Computed values

compound & space group & functional & remark & lowest plasmon energy for the most conductive or the average polarisation [eV] \\
\hline
Mn6AlSi & P4/mmm, No. 123 & r²SCAN, for the best-conducting or the mean polarisation & above a zero of ε1 at 0.95 eV that is too damped to count & 18.93 \\